Compound  Space group  System  Functional  Remark  Result
chalcopyrite silver indium sulfide  I-42d, #122  Cr-for-Ag substitution (CrAg)  the study of a defect (r2SCAN, along one configuration coordinate)  -  width of the defect's emission band at half its height, at 300 K 0.24 eV; defect's Huang-Rhys factor 7.9
tetragonal Ag2PdF4  I4/mmm, #139  -  r²SCAN  -  calculated band gap 1.9 eV
CsMg(BF4)3  R-3  -  HSE  -  calculated band gap 10.4 eV
orthorhombic Y3Zn8  Immm, #71  -  r²SCAN  -  permittivity at 633 nm (ε1) -8.2; permittivity at 633 nm (ε2) 8.2
glassy 83SiO2-17P2O5 (mol%)  -  -  r2SCAN+rVV10  a learned potential made the glass  electronic dielectric constant 2.20; static dielectric constant 4.11
LiMnPO4  Pnma  -  r2SCAN+U  -  rms displacement at 298 K (Li, a) 0.146 Å; rms displacement at 298 K (Li, b) 0.142 Å; rms displacement at 298 K (Li, c) 0.149 Å; rms displacement at 298 K (Mn, a) 0.079 Å; rms displacement at 298 K (Mn, b) 0.080 Å; rms displacement at 298 K (Mn, c) 0.087 Å
orthorhombic Rh2Si(001) surface  Pnma, #62  -  r²SCAN  -  surface energy 2.2 J/m2
MgCd2S3  Imm2  -  r²SCAN  -  electronic permittivity 4.79; ionic permittivity 3.17; refractive index 2.19; birefringence 0.010; reflectance below the gap 0.139; electronic polarisability 19.5 Å³ per formula unit
tetragonal PtAu3  P4/mmm, #123  -  RPA@r2SCAN  -  formation energy 0.0 eV/atom
orthorhombic V7Al  Cmmm, #65  -  r²SCAN  -  mean Bader charge (V) 0.05 e; mean Bader charge (Al) -0.35 e
orthorhombic LuBiO3  Pnma, #62  interstitial H atom (H_i)  HSE  -  transition level above valence band (+1/-1) 2.64 eV; transition level below conduction band (+1/-1) 1.32 eV
hexagonal BaNi3Sn2  P6_3/mmc, #194  -  r²SCAN  -  electrons per atom (filled shells, Ba 5p) 5.9; band centre from the Fermi level (filled shells, Ba 5p) -13.97 eV; electrons per atom (filled shells, Ni 3d) 8.9; band centre from the Fermi level (filled shells, Ni 3d) -1.64 eV; electrons per atom (filled shells, Sn 5s) 1.6; band centre from the Fermi level (filled shells, Sn 5s) -7.65 eV